rhombohedral Cs2FBr [R-3m, no. 166]; HSE06 hybrid DFT; volume of the unit cell (hexagonal axes, 12 atoms): 446.5 Å³; volume per atom: 37.21 Å³
rhombohedral MgAl2TiO6 [R3, no. 146]; HSE06 hybrid DFT; cell volume (hexagonal axes, 30 atoms): 276.6 Å³